optPBE-vdW predicts that sulfur (I4/mmm) (P = 3 GPa) has a lowest optical phonon frequency at Γ (imaginary shown as negative) of 191.3 1/cm.
r²SCAN predicts that a lithium pyrosilicate(001) slab (P4̄2₁m) has a surface ionization potential (IP) of 6.3 eV.
r2SCAN+D3(BJ) gives calcium selenogallate (P4̄2m) (remark: doubtful) an orientationally averaged effective hole mass (harmonic average) of 1.109 m₀.
r2SCAN+rVV10 predicts that LiScI₄ (C2/m) has an effective mass of electrons along the crystallographic b axis of 0.46 m₀ and a conduction-band effective mass at 30° from [101] of 23 m₀.
r²SCAN predicts that Mn₂FeOs (P4/mmm) has a magnetic moment per atom of 0.8 μB per atom.
HSE06 predicts that TlBaMnCl₅ (C2/c) has a maximum absolute local magnetic moment on Mn (atomic-sphere integration) of 4.36 Bohr magnetons.
vdW-DF2 predicts that HfIr₂In (P4/mmm) has a formation energy per atom of -0.5 eV/atom.
r²SCAN gives RhCu6Zn (P-6m2) an electronic density of states at the Fermi level N(EF) of 0.42 per eV per atom.